hexagonal SnPt, external pressure of 2 GPa
functional: PBEsol
a: 4.104 Å
lattice parameter c: 5.425 Å
density: 13.17 g/cc
average nearest-neighbor distance: 2.721 Å
minimum first-shell distance around Pt: 2.712 Å
maximum first-shell Pt–neighbour separation r_max: 2.730 Å
experimental value: SnPt (niggliite, P63/mmc) at ambient pressure: a = 4.1, c = 5.432 Å; SnPt (niggliite, nickeline group, P63/mmc) at ambient pressure: density 13.18 g/cm³

MnAg₂Te₂ in Cc
functional: r2SCANh
cell volume per atom: 28 Å^3/atom

rocksalt zirconium carbide (001) surface, d_slab = 14.1 Å
functional: RPBE
remark: doubtful: it includes the strain energy of another functional's geometry
specific surface energy: 1.4 J/m²
experimental value: ZrC (Fm-3m): mean surface energy 0.9 J/m²

AlCs₃Ge₂O₇ in C2/c
functional: HSE06
calculated band-gap energy: 5.4 eV